{"formula": "CuInSe2", "sg": "R-3m, #166", "case": "(0001) in-plane biaxial strain of +3%", "xc": "r2SCAN meta-GGA", "strain normal to the (0001) plane [%]": -2.509}
{"formula": "Zr3Pd2ZnAl3", "sg": "P-62m", "xc": "r2SCAN meta-GGA", "field gradient Vzz (Zr) [×10²¹ V/m²]": 5.13, "field gradient's asymmetry (Zr)": 0.56, "quadrupole coupling size (Zr) [MHz]": 21.9, "highest NQR line (Zr) [MHz]": 6.21, "field gradient Vzz (Pd) [×10²¹ V/m²]": 8.11, "field gradient's asymmetry (Pd)": 0.00}